## TlSiI$_3$ (R3c)
r²SCAN results
D$_{calc}$: 4.84 g/cc
decomposition energy ΔE$_d$ (compound minus competing phases): 198 meV per atom
crystal binding energy relative to isolated atoms: 2.43 eV per atom

## BaAgAs (P6$_3$/mmc)
PBE results
D$_{calc}$: 6.25 g/cc
decomposition energy ΔE$_d$ (compound minus competing phases): -89 meV per atom
crystal binding energy relative to isolated atoms: 3.27 eV per atom
Fermi-level density of states: 0.00 per eV per atom

## ZnCoCr4O8 (F-43m)
r2SCAN+U results
D$_{calc}$: 5.27 g/cc
decomposition energy ΔE$_d$ (compound minus competing phases): 0 meV per atom

## ZnSi(OH)$_6$ (P1)
r2SCAN+rVV10 results
D$_{calc}$: 3.40 g/cc
decomposition energy ΔE$_d$ (compound minus competing phases): 19 meV per atom
crystal binding energy relative to isolated atoms: 4.25 eV per atom

## LaC$_6$ (R-3m)
r²SCAN results
D$_{calc}$: 4.50 g/cc
decomposition energy ΔE$_d$ (compound minus competing phases): 16 meV per atom
crystal binding energy relative to isolated atoms: 7.23 eV per atom
Fermi-level density of states: 0.23 per eV per atom

## Cs$_5$GdO$_4$ (Cm)
r²SCAN results
D$_{calc}$: 5.06 g/cc
decomposition energy ΔE$_d$ (compound minus competing phases): -4 meV per atom
crystal binding energy relative to isolated atoms: 3.68 eV per atom

## antifluorite cuprous selenide (Fm-3m)
HSE06 results
D$_{calc}$: 6.91 g/cc
decomposition energy ΔE$_d$ (compound minus competing phases): 16 meV per atom
experimental value: density = 7.1 g/cm³ (α)

## SiGa (F-43m)
LDA results
D$_{calc}$: 3.849 g/cc
mean nearest-neighbour distance: 2.393 angstrom
unit cell dimension a: 5.526 angstrom
shortest Ga nearest-neighbor distance: 2.393 angstrom

## Ti$_2$H$_3$ (Pn-3m)
r²SCAN results
D$_{calc}$: 3.95 g/cc
decomposition energy ΔE$_d$ (compound minus competing phases): 7 meV per atom
crystal binding energy relative to isolated atoms: 3.76 eV per atom
Fermi-level density of states: 0.59 per eV per atom

## Ba$_2$Nb$_4$O$_7$ (I4/mmm)
r2SCAN+rVV10 results
D$_{calc}$: 6.74 g/cc
crystal binding energy relative to isolated atoms: 6.71 eV per atom
Fermi-level density of states: 0.228 per eV per atom

## Mg$_2$FeO$_4$ (C2/c)
r2SCAN+U results
D$_{calc}$: 3.79 g/cc
decomposition energy ΔE$_d$ (compound minus competing phases): 47 meV per atom

## Fe$_8$H$_3$ (Pbam)
PBEsol results
D$_{calc}$: 8.72 g/cc
Fermi-level density of states: 0.90 per eV per atom

## SrTl (Pm-3m)
r²SCAN results
D$_{calc}$: 7.22 g/cc
decomposition energy ΔE$_d$ (compound minus competing phases): -59 meV per atom
crystal binding energy relative to isolated atoms: 2.46 eV per atom
Fermi-level density of states: 0.52 per eV per atom

## NaNO$_2$ (sodium nitrite) (Imm2)
r²SCAN results
D$_{calc}$: 2.21 g/cc
decomposition energy ΔE$_d$ (compound minus competing phases): 29 meV per atom
crystal binding energy relative to isolated atoms: 3.82 eV per atom
experimental value: density = 2.17 g/cm³ (293 K, from specific gravity)

## Y$_6$Co$_6$Ni$_{16}$Sn (Fm-3m)
r²SCAN results
D$_{calc}$: 7.75 g/cc
decomposition energy ΔE$_d$ (compound minus competing phases): 40 meV per atom
crystal binding energy relative to isolated atoms: 4.78 eV per atom
Fermi-level density of states: 0.57 per eV per atom

## KEuGe$_2$O$_6$ (P4/mmm)
r²SCAN results
D$_{calc}$: 6.66 g/cc
crystal binding energy relative to isolated atoms: 4.94 eV per atom

## ScRuZn (Cmcm)
r²SCAN results
D$_{calc}$: 7.26 g/cc
crystal binding energy relative to isolated atoms: 4.36 eV per atom
Fermi-level density of states: 0.73 per eV per atom

## Ba$_{18}$Dy$_7$Ga$_5$O$_{36}$ (P321)
HSE06 results
D$_{calc}$: 6.92 g/cc
decomposition energy ΔE$_d$ (compound minus competing phases): 66 meV per atom

## Pt2CuZn (Fm-3m)
r²SCAN results
D$_{calc}$: 15.73 g/cc
crystal binding energy relative to isolated atoms: 4.60 eV per atom
Fermi-level density of states: 0.157 per eV per atom

## KWOF$_5$ (Cm)
r2SCAN+rVV10 results
D$_{calc}$: 4.73 g/cc
decomposition energy ΔE$_d$ (compound minus competing phases): -6 meV per atom
crystal binding energy relative to isolated atoms: 5.04 eV per atom

## BaZnPF (P4/nmm)
r²SCAN results
D$_{calc}$: 5.15 g/cc
decomposition energy ΔE$_d$ (compound minus competing phases): -14 meV per atom
crystal binding energy relative to isolated atoms: 4.05 eV per atom

## Y$_3$Ru$_2$Te$_2$ (R-3m)
r²SCAN results
D$_{calc}$: 6.58 g/cc
decomposition energy ΔE$_d$ (compound minus competing phases): 34 meV per atom
crystal binding energy relative to isolated atoms: 5.23 eV per atom
Fermi-level density of states: 0.61 per eV per atom

## Tl2Co4O7 (Imm2)
r2SCAN+U results
D$_{calc}$: 7.12 g/cc
decomposition energy ΔE$_d$ (compound minus competing phases): 130 meV per atom

## NaBa$_7$Pt (I4mm)
r²SCAN results
D$_{calc}$: 3.78 g/cc
crystal binding energy relative to isolated atoms: 2.57 eV per atom

## hexagonal PrRu3B2 (P6/mmm)
PBE results
D$_{calc}$: 9.42 g/cc
decomposition energy ΔE$_d$ (compound minus competing phases): 33 meV per atom
Fermi-level density of states: 0.63 per eV per atom

## MgGa2Te4 (Pmn21)
r2SCAN+rVV10 results
D$_{calc}$: 5.04 g/cc
crystal binding energy relative to isolated atoms: 3.11 eV per atom

## Ba$_2$NiH$_6$ (Cmce)
r²SCAN results
D$_{calc}$: 4.58 g/cc
crystal binding energy relative to isolated atoms: 3.04 eV per atom

## TiNbC$_2$ (R-3m)
r²SCAN results
D$_{calc}$: 6.38 g/cc
decomposition energy ΔE$_d$ (compound minus competing phases): 18 meV per atom
crystal binding energy relative to isolated atoms: 7.41 eV per atom
Fermi-level density of states: 0.29 per eV per atom

## BeSiO$_3$ (Cc)
r²SCAN results
D$_{calc}$: 2.39 g/cc
crystal binding energy relative to isolated atoms: 6.30 eV per atom

## RbCoMn3O8 (R-3m)
r2SCAN+rVV10 results
D$_{calc}$: 3.89 g/cc
decomposition energy ΔE$_d$ (compound minus competing phases): 4 meV per atom
crystal binding energy relative to isolated atoms: 4.96 eV per atom

## SrBe3O4 (P-62c)
r²SCAN results
D$_{calc}$: 3.65 g/cc
decomposition energy ΔE$_d$ (compound minus competing phases): -10 meV per atom
crystal binding energy relative to isolated atoms: 6.06 eV per atom

## MnAg$_2$Hg$_2$ (C2/m)
r²SCAN results
D$_{calc}$: 11.31 g/cc
crystal binding energy relative to isolated atoms: 1.89 eV per atom
Fermi-level density of states: 0.35 per eV per atom